First-principles data

BiTiS2 in No. 187, [11-20]–[0001] shear strain: +5.4%
functional: PBEsol+DMFT
coefficient of the T-linear term in the electronic heat capacity: 12.772 mJ/(mol K²)

NbTaPdTe6 in No. 8
functional: PBEsol+DMFT
coefficient of the T-linear term in the electronic heat capacity: 6.507 mJ/(mol K²)

LaRhIn4Si2 in P4/mmm
functional: PBEsol+DMFT
coefficient of the T-linear term in the electronic heat capacity: 4.112 mJ/(mol K²)

Ta2TiSe4 in No. 12, (010) surface, 8.5 Å thick film
functional: PBEsol+DMFT
coefficient of the T-linear term in the electronic heat capacity: 33.271 mJ/(mol K²)

VPbO3 in No. 62, keeping the CaVO3 lattice
functional: PBEsol+DMFT
coefficient of the T-linear term in the electronic heat capacity: 6.860 mJ/(mol K²)

CoPt2TiGe2 in No. 187, 9 GPa
functional: PBEsol+DMFT
coefficient of the T-linear term in the electronic heat capacity: 21.588 mJ/(mol K²)

AgPdSrGe2 in No. 22
functional: PBEsol+DMFT
coefficient of the T-linear term in the electronic heat capacity: 4.865 mJ/(mol K²)

δ-Ni2Al3 in No. 164, [1-100]–[0001] shear strain: +1.5%
functional: PBEsol+DMFT
coefficient of the T-linear term in the electronic heat capacity: 3.365 mJ/(mol K²)

CoSc2Mg2 in No. 139, 2 GPa
functional: PBEsol+DMFT
coefficient of the T-linear term in the electronic heat capacity: 12.705 mJ/(mol K²)

Ni2Fe3 in No. 166
functional: PBEsol+DMFT
coefficient of the T-linear term in the electronic heat capacity: 112.20 mJ/(mol K²)

Pd3Se4 in No. 12, uniaxial strain ε = -1% along [100]
functional: PBEsol+DMFT
coefficient of the T-linear term in the electronic heat capacity: 7.392 mJ/(mol K²)

BiIn2Ni3 in No. 191
functional: PBEsol+DMFT
coefficient of the T-linear term in the electronic heat capacity: 10.452 mJ/(mol K²)

C11b Cr2Al in I4/mmm, +0.5% uniaxial strain along [001]
functional: PBEsol+DMFT
coefficient of the T-linear term in the electronic heat capacity: 9.858 mJ/(mol K²)

Al3Co2 in No. 139, 4.5 GPa
functional: PBEsol+DMFT
coefficient of the T-linear term in the electronic heat capacity: 18.130 mJ/(mol K²)

Ni5Rh4 in No. 139, (100) surface, 3.9 Å thick film
functional: PBEsol+DMFT
coefficient of the T-linear term in the electronic heat capacity: 108.45 mJ/(mol K²)

NbTaSnTe6 in No. 8
functional: PBEsol+DMFT
coefficient of the T-linear term in the electronic heat capacity: 11.547 mJ/(mol K²)